DFT results

According to r2SCAN+U, Cu<sub>3</sub>Re<sub>2</sub>O<sub>10</sub> in #166 has an energy gain of the lowest magnetic state found (collinear or noncollinear) over the trial's own order of 0.0 meV per magnetic atom, an energy gain of noncollinear order at fixed geometry of 0.9 meV per magnetic atom, a noncollinear stabilization energy relative to the most stable collinear configuration of 0.0 meV per magnetic atom, an E(lowest coplanar or collinear) − E(noncoplanar) of 0.0 meV per magnetic atom, an E<sub>FM</sub> − E<sub>min</sub> (minimum over collinear and non-collinear orders) of 17 meV per magnetic atom and a magnetization allowing for noncollinear spins of 0.05 T.